First-principles data

Cu2ZnSiTe2S2 (space group C2, #5) by HSE06 + SOC -> undoped Seebeck coefficient along the best-conducting direction at 900 K -501 μV K⁻¹, intrinsic Seebeck coefficient along the second most conductive axis at 900 K -547 μV K⁻¹, thermoelectric power of the undoped crystal along its least conducting principal axis at 900 K -502 μV K⁻¹
BaSn3Te4 (space group Cmmm) by r2SCAN + SOC (remark: The undoped crystal's own electrons and holes change the coefficient by 10 μV/K or more up to 10¹⁸ per cm³ at 600 K and up to 10¹⁹ at 900 K, and the second set's often at heavier doping and lower temperature too. Those values, of which some even have their sign reversed, hang on the gap, and on giving electrons and holes the same relaxation time. r2SCAN usually makes a gap too narrow. HSE06 gives these bands a gap of 0.41 eV) -> Sa (undoped, 300 K) -113 μV K⁻¹, Sa (undoped, 600 K) -27 μV K⁻¹, Sa (undoped, 900 K) -71 μV K⁻¹, intrinsic Sbb(300 K) 31 μV K⁻¹, intrinsic Sbb(600 K) -39 μV K⁻¹, intrinsic Sbb(900 K) -123 μV K⁻¹
Pb3SnTe4 (space group P4/mmm, #123) by r2SCAN + SOC (remark: The undoped crystal's own electrons and holes change the coefficient by 10 μV/K or more up to 10¹⁹ per cm³ at 300 K, up to 10¹⁹ at 600 K and up to 10²⁰ at 900 K, and the second set's often at heavier doping and lower temperature too. Those values, of which some even have their sign reversed, hang on the gap, and on giving electrons and holes the same relaxation time. r2SCAN usually makes a gap too narrow. HSE06 gives these bands a gap of 0.06 eV) -> intrinsic thermopower at room temperature -16 μV K⁻¹, intrinsic thermopower at 600 K -12 μV K⁻¹, intrinsic thermopower at 900 K -11 μV K⁻¹
ScSbSe3 (space group R3m, #160) by HSE06 + SOC -> undoped c-axis Seebeck coefficient at 600 K 614 μV K⁻¹, undoped c-axis Seebeck coefficient at 900 K 479 μV K⁻¹
PbP7 (space group P21/c) by r2SCAN + SOC (remark: The undoped crystal's own electrons and holes change the coefficient by 10 μV/K or more up to 10¹⁸ per cm³ at 900 K, and the second set's often at heavier doping and lower temperature too. Those values hang on the gap, and on giving electrons and holes the same relaxation time. r2SCAN usually makes a gap too narrow. HSE06 gives these bands a gap of 1.21 eV) -> intrinsic thermopower at 600 K 321 μV K⁻¹, intrinsic thermopower at 900 K 280 μV K⁻¹
P (space group P-3m1) by HSE06 + SOC -> intrinsic thermopower at 600 K -268 μV K⁻¹, intrinsic thermopower at 900 K -201 μV K⁻¹
NdAgPb (space group P63mc, #186) by hybrid DFT (HSE06) -> Sa (undoped, 300 K) -15 μV K⁻¹, Sa (undoped, 600 K) -22 μV K⁻¹, Sa (undoped, 900 K) -23 μV K⁻¹, undoped c-axis Seebeck coefficient at room temperature -27 μV K⁻¹, undoped c-axis Seebeck coefficient at 600 K -46 μV K⁻¹, undoped c-axis Seebeck coefficient at 900 K -54 μV K⁻¹
Cu2SnO3 (space group Imm2, #44) by r2SCAN + SOC (remark: The undoped crystal's own electrons and holes change the coefficient by 10 μV/K or more up to 10²¹ per cm³ at 300 K, up to 10²¹ at 600 K and up to 10²¹ at 900 K, and the second set's often at heavier doping and lower temperature too. Those values, of which some even have their sign reversed, hang on the overlap, and on giving electrons and holes the same relaxation time. r2SCAN can close a real gap. HSE06 gives these bands no gap) -> undoped c-axis Seebeck coefficient at room temperature -55 μV K⁻¹, undoped c-axis Seebeck coefficient at 600 K -51 μV K⁻¹, undoped c-axis Seebeck coefficient at 900 K -57 μV K⁻¹